compound  symmetry  method  result
In3AlN4  Pmn2_1  DFT (r2SCAN)  cell volume V 225.3 Å³; number of formula units Z 2
LiCu3  Pm-3m  DFT (r2SCAN)  cell volume V (4 atoms) 46.12 Å³
Ge2Bi2Te5  Cm  MACE-MPA-0 (machine-learned potential)  cell volume V 607.3 Å³; number of atoms in the cell 18
alpha-Y2Si2O7  P-1  DFT (PBEsol)  cell volume V (Z = 4) 531.5 Å³; volume per atom 12.08 Å³
SrCuFeB2  I-4m2  DFT (r2SCAN)  cell volume V 141.9 Å³; number of formula units Z 2; volume per atom 14.19 Å³
Ga5AlP6  Pm  GFN1-xTB (tight binding)  cell volume V (12 atoms) 267.7 Å³
chalcopyrite CdGeAs2  I-42d  DFT (PBEsol)  cell volume V (Z = 4) 401.0 Å³
Mg6Ir2Pt  P-3m1  DFT (r2SCAN)  cell volume V 148.4 Å³; number of atoms in the cell 9
HfZr2W3N6  P3  DFT (r2SCAN)  cell volume V 140.0 Å³; number of formula units Z 1
K2InGaSb2  Cm  TPSSh  cell volume V 418.7 Å³; number of formula units Z 2; volume per atom 34.89 Å³
SiSe  Cmc2_1  r2SCAN+D4  cell volume V (Z = 4) 196.6 Å³; volume per atom 24.58 Å³
KCu4Se3  P4/mmm  DFT (PBEsol)  cell volume V (Z = 1) 150.5 Å³
Ga2Al3BN6  R3  DFT (PBEsol)  cell volume V (hexagonal axes) 355.5 Å³; number of formula units Z 3
Cu4Al2InGaO8  C2/m  DFT (PBEsol)  cell volume V 354.3 Å³; number of formula units Z 2; volume per atom 11.07 Å³
PbSnS2  Amm2  PET-OMat-S (machine-learned potential)  cell volume V 209.9 Å³; number of atoms in the cell 8
ZnCuSi  P-62m  DFT (PBE)  cell volume V 131.4 Å³; number of formula units Z 3; volume per atom 14.60 Å³
wurtzite ZnSe  -  DFT (PBE)  cell volume V (4 atoms) 94.62 Å³
K3P  P6_3/mmc  DFT (PBE)  cell volume V 286.0 Å³; number of atoms in the cell 8
Li2BiSbSe4  P2/m  MACE-MPA-0 (machine-learned potential)  cell volume V 192.7 Å³; number of atoms in the cell 8
Zn2NI  P3m1  vdW-DF-cx  cell volume V (4 atoms) 79.06 Å³
Nb2V3N5  P-6m2  DFT (r2SCAN)  cell volume V 95.16 Å³; number of atoms in the cell 10
CsRbV2N4  F-43m  PET-OMat-S (machine-learned potential)  cell volume V (32 atoms) 585.3 Å³
TiWCo3Pt3  P-4m2  DFT (PBEsol)  cell volume V 106.7 Å³; number of atoms in the cell 8
BiMn2O5  Pbam  r2SCAN+rVV10  cell volume V 365.1 Å³; number of atoms in the cell 32; volume per atom 11.41 Å³
Pb2ZrHfO6  Fm-3m  DFT (PBEsol)  cell volume V (40 atoms) 563.1 Å³
Hf4Cu3  I4/mmm  SOGGA  cell volume V (Z = 2) 237.3 Å³
Ba2BiNbO6  Fm-3m  DFT (r2SCAN)  cell volume V 638.0 Å³; number of formula units Z 4
Nb3Cr  C2/m  r2SCAN-L  cell volume V 131.9 Å³; number of formula units Z 2
Sr2Ir2Ge  Immm  DFT (r2SCAN)  cell volume V (Z = 2) 225.8 Å³
IrCo7Ni2  C2/m  MACE-MPA-0 (machine-learned potential)  cell volume V (Z = 2) 228.8 Å³; volume per atom 11.44 Å³
Sn4Te3S  Pmn21  r2SCAN+rVV10  cell volume V 494.2 Å³; number of formula units Z 2
MgSeS  Cm  MS0  cell volume V (6 atoms) 135.5 Å³